DFT results

Er2CdS4 spinel
functional: DFT-r2SCAN
formation energy: -1.96 eV per atom

LaZrTiIr2 (space group I-4m2)
functional: DFT-r2SCAN
remark: metallic, and in good metals electrons carry most of the heat
bulk over shear modulus: 4.44
longitudinal sound speed: 4.16 km/s
transverse sound speed: 1.73 km/s
mean sound speed: 1.96 km/s
Debye temperature: 210 K
minimum lattice thermal conductivity: 0.55 W/(m K)

RuCu3Al8 (space group Pm-3m), neutral Ru_Al defect, 24 atoms per supercell
functional: DFT-PBEsol
density of states within about 0.4 eV of the Fermi level: 0.419 states/eV per atom

BaSr2Mg3 (space group P4/mmm)
functional: DFT-r2SCAN
electrons per atom (filled shells, Ba 5p): 6.0
band centre from the Fermi level (filled shells, Ba 5p): -14.23 eV

Sr3Fe2TiO9 (space group P-3m1)
functional: r2SCAN+U
formation energy: -2.63 eV per atom

Zr2Ni3Sn2 (space group R3m), neutral Sn_Zr defect (13-fold site), 28 atoms per supercell
functional: DFT-r2SCAN
density of states within about 0.4 eV of the Fermi level: 0.456 states/eV per atom

Mn2PtPdNi2 (space group P4/mmm), at 6 GPa
functional: MGGAC
density of states within about 0.2 eV of the Fermi level: 0.489 states/eV per atom
spin polarisation near the Fermi level: -38.89 %
largest spin moment on one atom: 3.875 μB

ZrPt6Zn5 (space group Cmmm)
functional: DFT-r2SCAN
interband ε2 (3 eV): 16
interband ε2 (5 eV): 8.5

Ba3GaAlGe2 (space group Imm2)
functional: DFT-r2SCAN
resistivity times mean free path along worst axis: 393 ×10⁻¹⁶ Ω m²

MgCr3VS8 (space group R3m)
functional: mTASK
net magnetic moment: 0.69 μB per atom

C14H12O6S3 (space group C2/c)
functional: r2SCAN+rVV10
distance to the next valence band: 0.51 eV

Eu2Br5 (space group P21/m)
functional: r2SCAN+rVV10
theoretical whole band gap of the insulating spin: 4.06 eV